LiCa2InGe2 (space group Pnma, #62) / r²SCAN / electron density of states mass 0.85 m_e / effective density of conduction states at 300 K 2e+19 per cm³ / distance to the next conduction band 0.00 eV / hole mass 0.20 m_e / hole density of states mass 0.26 m_e / effective density of valence states at 300 K 3.3e+18 per cm³
Ca6AlCr3Si6O24 (space group C2/c, #15) / r2SCAN+U / electron density of states mass 14 m_e / effective density of conduction states at 300 K 1.3e+21 per cm³ / distance to the next conduction band of its spin 0.00 eV / distance to the conduction bottom of the other spin 0.04 eV / hole mass 10 m_e / hole density of states mass 7.3 m_e